crystal; space group; case; functional; remark; result
Ti5Be2B8; Amm2; spin-orbit: if heavy; r²SCAN; -; resistivity at 300 K of a square wire 8 nm wide in r2SCAN, with any correction for spin-orbit coupling 20.8 μΩ cm
Eu4SSe2Te; Cmmm; -; HSE; doubtful; calculated band gap 0.91 eV
La6In11NbO28; C2; -; r²SCAN; -; volume 15.1 Å³ per atom
Ca2CrRuO6; C2/m; -; r²SCAN+U; -; "electrons per atom (filled shells, Cr 3d) 4.1; band centre from the valence band top (filled shells, Cr 3d) -2.70 eV; electrons per atom (filled shells, Ru 4d) 5.6; band centre from the valence band top (filled shells, Ru 4d) -4.57 eV; electrons per atom (filled shells, O 2p) 5.1; band centre from the valence band top (filled shells, O 2p) -3.38 eV"
Na2HgF6; Pnnm; -; r²SCAN; -; formation energy -1.91 eV per atom
Pd4Au3Ga; I4/mmm; -; r²SCAN; -; "interband ε2 (3 eV) 10; interband ε2 (5 eV) 5.5"
CdGaPS; R3m; hole transport; r²SCAN+SOC; -; "highest power factor over relaxation time (300 K) 9.6 ×10¹⁰ W/(m K² s); highest power factor over relaxation time (600 K) 27 ×10¹⁰ W/(m K² s); highest power factor over relaxation time (900 K) 55 ×10¹⁰ W/(m K² s)"
Ge3N4; I-43d; (100) surface, ending in half a plane of N over Ge, from the bulk band edges; r²SCAN; -; surface ionization energy 6.17 eV
Cd4HgS5; R3m; -; GGA-PBEsol; -; "lowest optical phonon at the zone centre (negative if imaginary) 22.92 cm⁻¹; mean lattice thermal conductivity at 300 K 3.630 W/(m K); lattice thermal conductivity across the c axis at 300 K 4.404 W/(m K); mean lattice thermal conductivity at 300 K with a single isotope of each element 3.739 W/(m K)"
La4SnGe3; Cm; -3% equibiaxial strain in (010), other strain components zero; GGA-PBEsol; -; lowest optical phonon at the zone centre (negative if imaginary) 64.73 cm⁻¹
Lu4CS3; Cmmm; -; r²SCAN; -; calculated band gap 0.00 eV
Cu2HgSnSe3S; Cm; -; r²SCAN+SOC; The undoped crystal's own electrons and holes change the coefficient by 10 μV/K or more up to 10¹⁹ per cm³ at 300 K, up to 10²⁰ at 600 K and up to 10²⁰ at 900 K, and the second set's often at heavier doping and lower temperature too. Those values, of which some even have their sign reversed, hang on the gap, and on giving electrons and holes the same relaxation time. r2SCAN can close a real gap. HSE06 gives these bands a gap of 0.40 eV; "undoped carriers of each sign (300 K) 3e+18 per cm³; undoped carriers of each sign (600 K) 1.2e+19 per cm³; undoped carriers of each sign (900 K) 3.2e+19 per cm³"